Calculated properties

Sc2ZnSb4 (P-4m2) by PET-MAD-S 1.6 (machine-learned potential) → conventional cell volume (7 atoms) 168.9 Å³
CdO (cadmium oxide) (Fm-3m) by r2SCANh → conventional cell volume 103.3 Å³, number of atoms in the cell 8
GeF2 (P212121) by r2SCAN+rVV10 → conventional cell volume (12 atoms) 183.0 Å³
PtNi2Al3 (P4/mmm) by PET-OMat-S (machine-learned potential) → conventional cell volume 77.53 Å³, number of atoms in the cell 6
ZnSb2O6 (P42/mnm) by DFT-PBE → conventional cell volume 212.8 Å³, number of atoms in the cell 18
Cs2Cu3CrF12 (R-3m) by r2SCAN+U → conventional cell volume (hexagonal axes) 842.4 Å³, number of atoms in the cell 54, volume per atom 15.60 Å³
TlBa2SbO6 (R-3) by DFT-r2SCAN → conventional cell volume (hexagonal axes, Z = 3) 448.2 Å³
PdPbF6 (R-3m) by r2SCANh → conventional cell volume (hexagonal axes) 318.3 Å³, number of atoms in the cell 24
Tl2PaI4Br2 (C2/m) by r2SCAN+rVV10 → conventional cell volume 717.1 Å³, number of formula units Z 2
Ba2CaAl2P4 (C2/m) by DFT-HSE06 → conventional cell volume (18 atoms) 449.3 Å³
YGe2TaO8 (I-4m2) by DFT-PBEsol → conventional cell volume 284.1 Å³, number of formula units Z 2
Zr2FePtAs2 (I-42d) by DFT-PBEsol → conventional cell volume 424.8 Å³, number of atoms in the cell 24
RaCo2CmO5 (P4/mmm) by r2SCAN+U → conventional cell volume 120.1 Å³, number of atoms in the cell 9, volume per atom 13.34 Å³
Ba2SrPbTe4 (P2/m) by TPSSh → conventional cell volume 319.6 Å³, number of formula units Z 1, volume per atom 39.95 Å³
clinopyroxene LiCrGe2O6 (P21/c) by r2SCAN+D4 → conventional cell volume (40 atoms) 428.4 Å³
Ba2PdSe (R-3m) by MACE-MPA-0 (machine-learned potential) → conventional cell volume (hexagonal axes) 437.0 Å³, number of formula units Z 3